DFT results

formula; symmetry; method; remark; result
IrO(Se2O5)(SeO3); Cc; r²SCAN+rVV10; -; magnetic moment per formula unit 1.00 μB
Fe2CoPtNi2; P4mm; PBEsol+SOC; another spin order may be lower; total magnetic moment per formula unit 8.65 μB
L21 Ru2VSi; -; r²SCAN0; in its own antiferromagnetic order; total magnetic moment 0.00 μB per formula unit
cubic AgAuCd2; Fm-3m, cubic; r2SCAN; -; net moment 0.00 μB/formula unit
Cs2SBr6; Fm-3m; r²SCAN+rVV10; -; total magnetic moment 0.00 μB/formula unit
AgFe5O8; F-43m; r²SCAN+U; the magnetic order is undecided; total spin moment 15.00 μB/formula unit
rhombohedral MgFeF6; R-3, rhombohedral; r²SCAN+rVV10; another spin order may be lower; magnetic moment 4.0 μB/formula unit
orthorhombic Pu2OBr8; Immm, orthorhombic; r²SCAN+rVV10; -; magnetic moment per formula unit 0.00 μB
tetragonal In2SbAs; I-42d, tetragonal; r²SCAN+rVV10; -; total spin moment per formula unit 0.00 μB
4H-CdBr2; -; r²SCAN+rVV10; -; total spin moment 0.00 μB/formula unit
hexagonal ErCdGa; P-62m, hexagonal; r2SCAN; 4f moments left out; net magnetic moment 0.00 μB per formula unit
Y2Mn2Si2C; C2/m; r2SCAN; -; total spin moment 0.00 μB per formula unit
hexagonal HfCo5; P6/mmm, hexagonal; r2SCAN; -; total magnetic moment 7.5 μB/formula unit
orthorhombic CsTlNiF6; Imma, orthorhombic; r²SCAN+U; -; total spin moment 0.00 μB/formula unit
rhombohedral Co2Pd2Fe; R3m, rhombohedral; revTPSS; another spin order may be lower; magnetic moment 6.84 μB/formula unit
orthorhombic PdS6Cl2; Cmce, orthorhombic; vdW-DF3-opt2; -; M_tot 0.00 μB per formula unit
SiF4; I-43m; r2SCAN; -; total magnetic moment per formula unit 0.00 μB
cubic TaMnCo2; Fm-3m, cubic; r2SCAN; -; magnetic moment 6.01 μB per formula unit
SrNiGe; Pnma; r2SCAN; -; magnetic moment 0.00 μB per formula unit
hexagonal Zr3Tc3SiP2; P-62m, hexagonal; r2SCAN; -; net moment per formula unit 0.00 μB
tetragonal Y5Cd4; I4/mmm, tetragonal; r2SCAN; the magnetic order is undecided; total magnetic moment 0.00 μB/formula unit
orthorhombic HfFeAl; Cmcm, orthorhombic; r2SCAN; -; magnetic moment 1.4 μB per formula unit
CaCu5-type LaNi5; P6/mmm, hexagonal; r²SCANh; -; total spin moment 2.19 μB/formula unit
tetragonal Mg3MnO4; I4/mmm, tetragonal; r²SCAN+U; -; magnetic moment per formula unit 0.00 μB
trigonal BaSrFe4O8; P312, trigonal; r²SCAN+U; -; net moment 0.00 μB/formula unit
tetragonal BaNiSe2; P4/nmm, tetragonal; r2SCAN; -; magnetic moment 0.00 μB/formula unit
hexagonal CuS; -; r2SCAN; -; magnetic moment 0.00 μB/formula unit
EuIn2Si2; P4mm; r2SCAN; another spin order may be lower; total spin moment per formula unit 6.92 μB
hexagonal ZrBeB; P-6m2, hexagonal; r²SCAN+rVV10; -; total magnetic moment per formula unit 0.00 μB
CsRb2AlF6; P21/m; r2SCAN; -; total magnetic moment 0.00 μB/formula unit
rhombohedral CsBOS; R3m, rhombohedral; r²SCAN+rVV10; -; net magnetic moment 0.00 μB per formula unit
MnTaO4; I41md; r2SCAN; -; total magnetic moment per formula unit 4.00 μB